Simulation summary

We ran r²SCAN on Mg4Pd3As (space group R-3m) and found that its mean Bader effective charge QB of Mg is 1.60 e, its mean Bader effective charge QB of Pd is -1.56 e and its mean Bader effective charge QB of As is -1.70 e.
We ran r²SCAN+rVV10 on Na3Tl3MgCl8 (space group R-3m) and found that its mean Bader effective charge QB of Na is 0.88 e, its mean Bader effective charge QB of Tl is 0.73 e, its mean Bader effective charge QB of Mg is 1.74 e and its mean Bader effective charge QB of Cl is -0.82 e.
When YSc5Rh6 (space group Cmmm) is calculated with r²SCAN, the mean Bader effective charge QB of Y is 1.58 e, the mean Bader effective charge QB of Sc is 1.58 e and the mean Bader effective charge QB of Rh is -1.58 e.
When CrGe2F6 (space group C2/c) is calculated with r²SCAN+U+rVV10, the mean Bader effective charge QB of Cr is 1.63 e, the mean Bader effective charge QB of Ge is 1.52 e and the mean Bader effective charge QB of F is -0.78 e.